Simulation summary

monoclinic La2PdSiO6 [P21/c, No. 14] / DFT (r2SCAN) / calculated E_g 2.6 eV
rhombohedral Na3Y3PaS8 [R-3m, No. 166] / DFT (r2SCAN) / calculated E_g 0.5 eV